First-principles data

ScNb₄Fe₅ (P4/mmm)
functional: MS-B86bl
computed bandgap energy: 0.00 eV

Ba₈AgBi₅ (I4̄)
functional: HSE06
computed bandgap energy: 1.12 eV

PdHfO₄ (P2/c)
functional: r2SCAN
computed bandgap energy: 0.85 eV

BaZn(CO₃)₂ (R3̄)
functional: r²SCANh
computed bandgap energy: 5.58 eV